{"compound": "orthorhombic AuGaSiO5", "space_group": "Pmma, No. 51", "method": "r2SCAN meta-GGA", "conventional cell volume (16 atoms) [Å³]": 200.5}
{"compound": "tetragonal Ba2ZrPbO6", "space_group": "P4/mmm, No. 123", "method": "BLYP", "cell volume [Å³]": 166.6, "number of atoms in the cell": 10}
{"compound": "Ir2CoCuAl4", "space_group": "C222", "method": "r2SCAN meta-GGA", "conventional cell volume [Å³]": 212.3, "number of atoms in the cell": 16}
{"compound": "monoclinic Pd8SnPb3", "space_group": "Pm, No. 6", "method": "DFT (PBEsol)", "unit cell volume (12 atoms) [Å³]": 207.3}
{"compound": "tetragonal Mg4ZnO5", "space_group": "I4/m, No. 87", "method": "MACE-MPA-0 (machine-learned potential)", "unit-cell volume (20 atoms) [Å³]": 194.8}
{"compound": "monoclinic NaFeRhO4", "space_group": "Pc, No. 7", "method": "r2SCAN+U", "unit cell volume [Å³]": 176.7, "number of atoms in the cell": 14}
{"compound": "tetragonal calcium orthostannate", "space_group": "I4/mmm, No. 139", "method": "optPBE-vdW", "conventional cell volume [Å³]": 198.6, "number of atoms in the cell": 14, "volume per atom [Å³]": 14.19}
{"compound": "rhombohedral MgHg3SeTe3", "space_group": "R3m, No. 160", "method": "r2SCAN+D3(BJ)-ATM", "cell volume (hexagonal axes) [Å³]": 793.9, "number of formula units Z": 3, "volume per atom [Å³]": 33.08}
{"compound": "monoclinic Hf3TiS4Se4", "space_group": "Pm, No. 6", "method": "rVV10", "conventional cell volume [Å³]": 283.1, "number of formula units Z": 1, "volume per atom [Å³]": 23.59}
{"compound": "trigonal Be12GeSi8B3C9N3", "space_group": "P31m, No. 157", "method": "r2SCAN meta-GGA", "volume of the unit cell [Å³]": 631.4, "number of atoms in the cell": 72, "volume per atom [Å³]": 8.770}
{"compound": "RuRhIn2", "space_group": "P4/mmm", "method": "r2SCAN meta-GGA", "unit-cell volume [Å³]": 65.56, "number of formula units Z": 1}
{"compound": "Lu2Zr2O7", "space_group": "C2/m", "method": "SevenNet-0 (machine-learned potential)", "cell volume V (22 atoms) [Å³]": 354.3, "volume per atom [Å³]": 16.10}